Computed values

We ran r2SCAN on Sc2TlC (#194) and found that its shear modulus of elasticity is 59 GPa and its tensile modulus is 146 GPa. When Rb3LaAs2O6 (#164) is calculated with r²SCAN shifted to the HSE06 gap, the photon energy at which the direct absorption coefficient reaches 1 μm⁻¹ is 5.00 eV, the calculated offset of the absorption onset above the band gap is 0.19 eV, the photon energy at which the direct absorption coefficient reaches 10 μm⁻¹ is 5.03 eV, the direct-transition absorption coefficient α(589 nm) is 0.00 per μm and the theoretical maximum power conversion efficiency of a 0.5 μm thick solar cell from direct absorption is 0.0 %. When C6H23N3NiO7S (#2) is calculated with PBEsol+SOC, the largest on-site spin moment is 1.532 Bohr magnetons and the max. abs. orbital moment on a single atom is 0.135 Bohr magnetons. As measured, Al (A1 (fcc), Fm-3m) has a shear modulus of 27.2 GPa (polycrystal). As measured, Al (Fm-3m) has a bulk modulus of 70 GPa (typical value). As measured, Al (cubic, Fm-3m) has a density of 2.7 g/cm³ (293 K). As measured, Al (fcc, Fm-3m) has a Young's modulus of 68.9 GPa (298 K) and a Poisson's ratio of 0.33. When Al (#166) is calculated with r2SCAN, the shear modulus of elasticity is 34.2 GPa, the tensile modulus is 91.2 GPa, the lateral contraction ratio ν is 0.33, the ρ_calc is 2.80 g/cm³, the K is 90.1 GPa and the universal anisotropy is 0.35. When VWS3Se (#156) (at 4 GPa) is calculated with rVV10, the net spin moment is 0.13 Bohr magnetons per atom. When Li2SrPaBr8 (#2) is calculated with HSE06, the calculated minimum direct band gap is 3.26 eV. We ran r²SCAN+rVV10 on Rb2Ce2NpS6 (C2/m) and found that its energy above the convex hull is 28 meV atom⁻¹, its cohesive energy E_c is 5.10 eV atom⁻¹, its ρ_calc is 4.25 g/cm³ and its formation enthalpy with spin-orbit coupling is -2.034 eV atom⁻¹. When BiTe (P-3m1) is calculated with r²SCAN+rVV10 (remark: metallic, and in good metals electrons carry most of the heat), the ratio of bulk to shear moduli (K/G) is 1.68, the speed of sound (longitudinal) is 2.69 km/s, the transverse sound velocity is 1.55 km/s, the v_m is 1.72 km/s, the Debye temperature T_D is 157 K and the glass limit of κ_lat is 0.30 W/m-K. When FeBi2F8 (#12) (+1.5% biaxial strain in the (001) plane) is calculated with PBEsol+DMFT, the largest paramagnetic-state d-shell local moment at long times is 3.921 Bohr magnetons and the maximum instantaneous local moment of a d shell is 3.931 Bohr magnetons. We ran r2SCAN on TiAu (P4/mmm) and found that its PDOS(E_F) of titanium 3d orbitals per eV per atom of Ti is 1.10 and its PDOS(E_F) of gold 5d orbitals per eV per atom of Au is 0.14. When SnPb2SiO8 (#65) is calculated with PBEsol, the formation energy from the elements is -1.46 eV atom⁻¹. When Hf4Bi2SbAs (#164) is calculated with r2SCAN, the ⟨q_Bader⟩(Hf) is 1.50 e, the ⟨q_Bader⟩(Bi) is -1.26 e, the ⟨q_Bader⟩(Sb) is -1.62 e and the ⟨q_Bader⟩(As) is -1.88 e. When holes in Lu(SeO3)F (#11) is calculated with HSE06 + spin-orbit coupling, the Seebeck coefficient at 300 K and a carrier concentration of 1e+18 cm⁻³ is 686 uV/K, the Seebeck coefficient at 300 K and a carrier concentration of 1e+19 cm⁻³ is 488 uV/K, the Seebeck coefficient at 300 K and a carrier concentration of 1e+20 cm⁻³ is 291 uV/K and the Seebeck coefficient at 300 K and a carrier concentration of 1e+21 cm⁻³ is 110 uV/K. When LaAu6Al (#123) is calculated with r2SCAN, the formation energy from the elements is -0.47 eV atom⁻¹. We ran r²SCAN+rVV10 on a (111) slab of Zr2Co2SnTe (#122) (no spin) (remark: may be polar) and found that its surface energy per unit area is 2.11 J/m^2. We ran HSE06 on a (100) slab of Y2Sc2AlN5 (#12) (14.1 Å film) and found that its surface electron affinity χ is 2.61 eV. When Mg2AuSn (#123) is calculated with r2SCAN, the formation energy from the elements is -0.35 eV atom⁻¹. We ran PBEsol on Rb2PdAsP (P21/m) (-2.4% biaxial strain in the (001) plane) (remark: without LO-TO splitting) and found that its top zone-centre optical mode is 401 cm^-1. When La4PdIn3 (#123) is calculated with r2SCAN, the formation energy from the elements is -0.66 eV atom⁻¹. We ran r²SCAN + spin-orbit coupling on Ca4Hf4O11 (#6) (remark: The undoped crystal's own electrons and holes change the coefficient by 10 μV/K or more up to 10¹⁸ per cm³ at 900 K, and the second set's often at heavier doping and lower temperature too. Those values hang on the gap, and on giving electrons and holes the same relaxation time. r2SCAN usually makes a gap too narrow. HSE06 gives these bands a gap of 1.52 eV) and found that its intrinsic S at T = 600 K (DOS scattering model) is 386 uV/K and its intrinsic S at T = 900 K (DOS scattering model) is 280 uV/K. When Mn3Fe2Ti(PO4)6 (#1) is calculated with r²SCAN+U, the elastic stiffness C44 is 58.6 GPa, the elastic stiffness C55 is 54.0 GPa, the elastic stiffness C66 is 50.3 GPa, the elastic stiffness C14 is -0.1 GPa, the elastic stiffness C15 is -9.2 GPa and the elastic stiffness C16 is -0.7 GPa. We ran PET-OMat-S (machine-learned potential) on MgTiPdIn (P4mm) and found that its formation energy from the elements is -0.39 eV atom⁻¹. When CaPbSn2O6 (Pmm2) is calculated with r2SCAN, the maximum distance from O to its first-shell neighbors is 2.116 Å. When Cu4ScTe4 (#121) is calculated with r2SCAN, the V_zz(Sc) is -0.60 ×10²¹ V/m², the EFG asymmetry (Sc) is 0.00, the unsigned quadrupole coupling constant (QCC) of Sc is 3.18 MHz, the max. NQR freq. (Sc) is 0.682 MHz, the V_zz(Te) is -7.50 ×10²¹ V/m² and the EFG asymmetry (Te) is 0.02.